stannite Cu2CdSnS4 in I-42m / SevenNet-l3i5+D3(BJ) (machine-learned potential) / conventional cell volume (Z = 2) 334.1 Å³
hexagonal AlIrO3 in P6_3/mmc / HSE06 / volume of the unit cell (Z = 2) 98.60 Å³
cubic NbW in Pm-3m / MACE-MPA-0 (machine-learned potential) / cell volume (2 atoms) 34.11 Å³
orthorhombic BaC4V4 in Cmmm / r2SCAN / conventional cell volume (Z = 2) 255.4 Å³
orthorhombic SSeSn2 in Pmn2_1 / rVV10 / cell volume (8 atoms) 219.7 Å³
Ni2HfGe2 in I4/mmm / PBEsol / unit cell volume (10 atoms) 142.8 Å³ / volume per atom 14.28 Å³
orthorhombic CdHgS2 in Fdd2 / PET-OMat-S (machine-learned potential) / conventional cell volume 849.8 Å³ / number of atoms in the cell 32
monoclinic FeMn2O6Sb in P2_1/c / r2SCAN+U / unit cell volume 216.6 Å³ / number of formula units Z 2